Calculations on ZrFeAl4 (Pmma) with DFT-r2SCAN yield a NN Fe–Al separation of 2.30 Å and a NN Zr–Fe separation of 2.64 Å.
Calculations on MgAg6Ga4 (P-6m2) with DFT-r2SCAN yield a NN Ag–Ga separation of 2.68 Å and a shortest Mg–Mg distance of 2.92 Å.
Calculations on Fe2Pt (P-3m1) with PBEsol+SOC yield an electronic DOS in a window of about ±0.2 eV centered on the Fermi energy of 1.228 states/eV per atom, a max. atomic spin moment ms of 2.810 μ_B and a largest absolute orbital contribution to an atom's magnetic moment of 0.101 μ_B.
With r2SCAN+SOC, we obtain for hole carriers in La2AuAs2O (C2/m) (remark: The undoped crystal's own electrons and holes change the coefficient by 10 μV/K or more up to 10¹⁹ per cm³ at 300 K, up to 10²⁰ at 600 K and up to 10²⁰ at 900 K, and the second set's often at heavier doping and lower temperature too. Those values, of which some even have their sign reversed, hang on the gap, and on giving electrons and holes the same relaxation time. r2SCAN usually makes a gap too narrow. HSE06 gives these bands a gap of 0.27 eV) a Seebeck coefficient at 900 K and a carrier concentration of 1e+18 cm⁻³ of 1 μV/K, a Seebeck coefficient at 900 K and a carrier concentration of 1e+19 cm⁻³ of 18 μV/K, a Seebeck coefficient at 900 K and a carrier concentration of 1e+20 cm⁻³ of 117 μV/K and a Seebeck coefficient at 900 K and a carrier concentration of 1e+21 cm⁻³ of 45 μV/K.